First-principles data

r²SCAN+rVV10 gives I-42m Zr3GeO8(001) on Fm-3m Cs2SnCl6(100) a work of separation of 0.25 J/m², a shortest distance across of 3.06 Å and an interface dipole of 1.48 eV. r²SCAN predicts that Zr6C5O in C2/m, monoclinic has a bulk modulus of 227 GPa. r²SCAN with HSE06 band edges predicts that Gd on Li's site in LiBeN in P21/c (remark: further charges may be stable) has a zero phonon line (hole capture at charge +1) of 2.83 eV. LDA gives La2Zn2CdGa2 in C2/m, monoclinic a formation energy of -0.5 eV per atom. HSE06 predicts that the (10-10) surface of Hf3RhPd2Al3 in P-62m, hexagonal (12.4 Å film) (remark: doubtful: it includes the strain energy of another functional's geometry) has a surface energy of 2.1 J/m². r²SCAN gives Rh3Pt5 in I-4m2, tetragonal (remark: metallic, and in good metals electrons carry most of the heat) a bulk over shear modulus of 2.55, a longitudinal sound speed of 4.46 km/s, a transverse sound speed of 2.26 km/s, a mean sound speed of 2.54 km/s, a Debye temperature of 308 K and a minimum lattice thermal conductivity of 0.83 W/(m K). r²SCAN+U predicts that Sr3PaV2O9 in P1, triclinic has a net spin moment (with spin-orbit coupling) of 3.00 μB per formula unit. r²SCAN gives the (111) surface of La3Ga2Sn3 in Cmcm, orthorhombic (La termination above La and Ga) a work function of 2.9 eV.